Computed values

We ran DD-RSH-CAM on nitrogen replacing oxygen (N$_{\mathrm{O}}$) (next to 4 Mg and 2 Ni) in MgNiO$_{2}$ (space group Pmmm) (substitution level 1/24) and found that its calculated maximum gap around the Fermi energy is 2.727 eV, its calculated energy gap between occupied and unoccupied states is 2.252 eV, its net spin magnetic moment per cell is 1 Bohr magnetons and its largest single-site spin moment (m$_{max}$) is 1.831 Bohr magnetons.